Calculated properties

According to DFT (r2SCAN), NaSr2IrO6 (P21/c) has an Ir 5d electron count per atom (filled states) of 5.8, an occupied Ir 5d band center relative to the valence band maximum of -5.75 eV, an O 2p electron count per atom (filled states) of 5.0 and an occupied O 2p band center relative to the valence band maximum of -2.50 eV.